| crystal | symmetry | case | method | remark | surface ionization potential [eV] |
|---|---|---|---|---|---|
| skutterudite iridium triarsenide (310) surface | - | top layer As, then 2 Ir, from the bulk band edges | hybrid DFT (HSE06) | - | 4.52 |
| Li₂Ta₄O₁₁ (10-14) surface | R-3c | - | DFT (r2SCAN) | - | 5.92 |
| AgInSeS (11-1) surface | Cc | top layer Ag, then S, from the bulk band edges | hybrid DFT (HSE06) | - | 6.02 |
| Sr₃AsN (100) surface | Pnma | top layer 2 Sr, then As, from the bulk band edges | r2SCAN+rVV10 | The ionisation energy lies outside the usual range, so it may be wrong | 1.74 |
| CaNiCoF6 | P42nm | (001) surface, ending in 2 F over Ni, from the bulk band edges | hybrid DFT (HSE06) | - | 7.20 |
| ordered NaGa₀.₅Al₀.₅Se₂ (110) surface | I-42m | - | DFT (r2SCAN) | - | 4.35 |
| BaNiO2 | Cmcm | (111) surface, ending in half a plane of Ba over O, from the bulk band edges | hybrid DFT (HSE06) | - | 3.82 |
| ordered Mg₀.₅Zn₀.₅Se (101) surface | I-42d | top layer half a plane of Se, then Mg, from the bulk band edges | r2SCAN+rVV10 | - | 6.27 |
| Ag₂ZnMnO₄ (11-1) surface | P2/m | top layer O, then O and Ag₂ZnMn, from the bulk band edges | r2SCAN+U | - | 5.40 |
| Ga₂SSeTe (010) surface | Cm | 3.9 Å thick film | r2SCAN+D3(BJ)-ATM+SOC | - | 5.79 |
| MgHf₂O₅ (001) surface | Cmcm | top layer O, then HfO, from the bulk band edges | hybrid DFT (HSE06) | - | 7.43 |
| Ca₂MgO₃ (10-11) surface | P-3m1 | top layer half a plane of O, then Ca, O and Mg, from the bulk band edges | hybrid DFT (HSE06) | - | 5.54 |
| LuAP (LuAP) | - | (121)-oriented surface | DFT (r2SCAN) | - | 6.62 |
| zinc tungstate (001) surface | P2₁/c | 7.7 Å thick film | vdW-DF3-opt1 | - | 7.31 |
| CdSiN2 | I-42d | (110) surface | r2SCAN+rVV10 | - | 5.78 |
| double perovskite Ba₂CoWO₆ (110) surface | - | top layer 2 O, then Ba₂CoWO₂, from the bulk band edges | r2SCAN+U | - | 5.90 |
| CaGa₂As₂ (01-12) surface | R-3m | top layer half a plane of Ca, then Ga, from the bulk band edges | hybrid DFT (HSE06) | - | 2.43 |
| Sr₃Te₂Se (10-10) surface | P-3m1 | top layer Sr (out of SrTe), then Te (out of SrTe) and SrSe, from the bulk band edges | r2SCAN+rVV10 | - | 3.00 |
| Cs₆Cr₂O₇ (10-2) surface | P2₁/c | top layer CsO, then Cs, from the bulk band edges | hybrid DFT (HSE06) | The ionisation energy lies outside the usual range, so it may be wrong | 2.28 |
| MgPtAl2O6 | P-1 | (101) surface | DFT (r2SCAN) | - | 5.85 |
| potassium amidozincate (100) surface | P-1 | top layer 3 H (out of 4 H), then half a plane of N, N, H (out of 4 H) and Zn, from the bulk band edges | DFT (r2SCAN) | - | 4.44 |
| Sr2GaWO6 | P21/c | (011) surface, ending in half a plane of Ga over SrO2, from the bulk band edges | hybrid DFT (HSE06) | - | 3.75 |
| SrPt₂S₄ (010) surface | P2₁/m | top layer half a plane of PtS₂, then SrPtS₂, PtS₂ and SrPtS₂, from the bulk band edges | hybrid DFT (HSE06) | - | 6.32 |
| CsVO2Cl2 | Pnma | (210) surface | r2SCAN+rVV10 | - | 7.59 |
| Y2MnAsO8 | I-4m2 | (100) surface, 3.5 Å film | hybrid DFT (HSE06) | - | 7.31 |
| BeCdSi2Sb4 | I-4 | (100) surface | DFT (r2SCAN) | - | 4.79 |
| monazite-type lanthanum arsenate (011) surface | P2₁/c | - | DFT (r2SCAN) | - | 7.40 |
| Sr₂PdO₃ (001) surface | Immm | - | DFT (r2SCAN) | - | 2.98 |
| Pb2CdS3 | P-3m1 | (01-12) surface | DFT (r2SCAN) | - | 4.76 |
| ordered MgTe₀.₇₅S₀.₂₅ (110) surface | Pmn2₁ | top layer Te, then Mg and Te, from the bulk band edges | hybrid DFT (HSE06) | - | 6.52 |
| KNa2AuO2 | Pnnm | (110) surface | DFT (r2SCAN) | - | 2.43 |
| beryllium carbide (331) surface | Fm-3m | top layer Be, then C, from the bulk band edges | hybrid DFT (HSE06) | - | 4.60 |